First-principles data

Task: estimate the hybrid DFT (HSE06) result for Y7Ni2TeSe (space group Imm2).
Answer: cell volume 564.1 Å³ and number of atoms in the cell 22

Q: What does r²SCAN+D4 give for C2N3Cl3 (space group Cmc21)?
A: The conventional cell volume is 583.0 Å³, the number of atoms in the cell is 32 and the volume per atom is 18.22 Å³.

Task: estimate the PBEsol+D3(BJ) result for CaCd3 (space group Pm-3m).
Answer: unit-cell volume (Z = 1) 88.28 Å³ and volume per atom 22.07 Å³

Q: What does hybrid DFT (HSE06) give for Cs2AgNbSe4 (space group Fddd)?
A: The unit-cell volume is 2369 Å³ and the number of atoms in the cell is 64.

Task: estimate the DFT (r2SCAN) result for Gd2Co7B3 (space group P6/mmm).
Answer: cell volume V 279.1 Å³ and number of formula units Z 2

Task: estimate the r²SCAN+D3(BJ)-ATM result for A15 V3Si (space group Pm-3n).
Answer: unit cell volume (Z = 2) 101.3 Å³

Q: What does DFT (PBEsol) give for NaCl-type tin monosulfide?
A: The volume of the unit cell (Z = 4) is 189.5 Å³ and the volume per atom is 23.69 Å³.

Q: What does DFT (r2SCAN) give for chalcopyrite zinc germanium arsenide (space group I-42d)?
A: The cell volume is 359.3 Å³, the number of atoms in the cell is 16 and the volume per atom is 22.46 Å³.

Task: estimate the vdW-DF-cx result for Ba2CuCd (space group P63/mmc).
Answer: conventional cell volume (8 atoms) 304.8 Å³ and volume per atom 38.10 Å³

Q: What does DFT (r2SCAN) give for Ni2HfSb (space group P63/mmc)?
A: The cell volume (8 atoms) is 124.9 Å³.

Q: What does r²SCAN+SOC give for PtSi2 (space group Cmce)?
A: The cell volume V (24 atoms) is 370.2 Å³.

Q: What does r²SCAN+rVV10 give for Y6AlGaN2 (space group Fm-3m)?
A: The volume of the conventional unit cell (40 atoms) is 852.9 Å³ and the volume per atom is 21.32 Å³.